DFT results

We ran r2SCAN+U on the copper gallium fluoride Cu$_3$GaF$_8$ (P2$_1$) and found that its volume of the conventional unit cell is 287.3 Å³ and its number of formula units Z is 2.
We ran r2SCAN+SOC on CMo2 (P-3m1) and found that its volume of the conventional unit cell is 37.47 Å³ and its number of atoms in the cell is 3.
We ran r2SCAN on NbO$_{15}$P$_5$ (C2) and found that its volume of the conventional unit cell is 593.5 Å³, its number of formula units Z is 2 and its volume per atom is 14.13 Å³.
We ran r2SCAN on intermetallic Cr$_2$NiPt$_5$ (Pbam) and found that its volume of the conventional unit cell (16 atoms) is 229.1 Å³ and its volume per atom is 14.32 Å³.
When intermetallic Ta$_5$Mo$_4$Ni (P4/mmm) is calculated with r2SCAN, the volume of the conventional unit cell is 162.0 Å³ and the number of formula units Z is 1.
When the iridium gold fluoride IrAuF$_6$ (R-3) is calculated with LDA (remark: doubtful), the volume of the conventional unit cell (hexagonal axes, 24 atoms) is 290.6 Å³.
When the barium zinc chloride BaZnCl$_4$ (Pbcn) is calculated with HSE06, the volume of the conventional unit cell (Z = 4) is 699.9 Å³ and the volume per atom is 29.16 Å³.
When Ni8Ir (I4/mmm) is calculated with r2SCAN, the volume of the conventional unit cell (Z = 2) is 198.7 Å³ and the volume per atom is 11.04 Å³.
We ran r2SCAN+rVV10 on C14H10N2O4S (P-1) and found that its volume of the conventional unit cell (62 atoms) is 627.4 Å³.
We ran r2SCAN+rVV10 on F$_2$OTi (C2) and found that its volume of the conventional unit cell is 197.6 Å³, its number of formula units Z is 4 and its volume per atom is 12.35 Å³.
We ran r2SCAN on RePt2 (P63/mmc) and found that its volume of the conventional unit cell is 90.12 Å³ and its number of atoms in the cell is 6.
We ran r2SCAN+rVV10 on O$_4$SbV (I4$_1$md) and found that its volume of the conventional unit cell (24 atoms) is 262.1 Å³ and its volume per atom is 10.92 Å³.